At the r²SCAN-L level, Ti4VPd3 (P4/mmm, no. 123) shows an average DOS within approximately ±0.2 eV of the Fermi level of 1.185 states/eV per atom.
According to DFT-r2SCAN, MgPdZn3 (P2_1/m, no. 11) has an interband part of Im ε(ω) at a photon energy of 3 eV of 12 and an interband part of Im ε(ω) at a photon energy of 5 eV of 4.0.